Crystal  Symmetry  Case  Functional  Dissolution energy of the dopant [eV]  Dopant ΔH$_{sol}$ at saturation [eV]  Volume change per dopant atom [Å^3]  Solute-vacancy binding energy [eV]
V$_{15}$OsB$_{16}$  P-4m2  dilute-limit Os incorporation  DFT-r2SCAN  0.26  0.26  1.2  0.81
Ti$_{16}$Si$_{31}$As  C2  dilute-limit As incorporation  DFT-r2SCAN  -0.08  0.45  2.2  0.38